Calculated properties

crystal; space group; functional; result
YMn2GaC; Cmcm; r2SCAN; "centre of gravity of the occupied Ga 4p states with respect to the Fermi energy -2.70 eV; 2p-projected electron count per C site in the occupied bands 3.3; centre of gravity of the occupied C 2p states with respect to the Fermi energy -3.39 eV"
La₆BiSb₅; C2/m; r²SCAN+rVV10; "centre of gravity of the occupied Bi 6p states with respect to the Fermi energy -1.52 eV; 5s-projected electron count per Sb site in the occupied bands 1.5; centre of gravity of the occupied Sb 5s states with respect to the Fermi energy -8.47 eV; 5p-projected electron count per Sb site in the occupied bands 3.8; centre of gravity of the occupied Sb 5p states with respect to the Fermi energy -1.66 eV"
Sc3TiAs4; Cmmm; r2SCAN; centre of gravity of the occupied As 4p states with respect to the Fermi energy -3.23 eV
La₄SbAsTe₂; P2/m; r²SCAN+rVV10; "centre of gravity of the occupied Te 5s states with respect to the Fermi energy -11.98 eV; 5p-projected electron count per Te site in the occupied bands 4.4; centre of gravity of the occupied Te 5p states with respect to the Fermi energy -3.72 eV"